Computed values

Calculations on SnMgP [C2/m, No. 12] with r2SCAN+rVV10 yield a conventional cell volume of 313.0 Å³, a number of atoms in the cell of 12 and a volume per atom of 26.08 Å³. Calculations on BiGaSr2O6 [C2/m, No. 12] with MACE-MPA-0 (machine-learned potential) yield a conventional cell volume (20 atoms) of 273.1 Å³.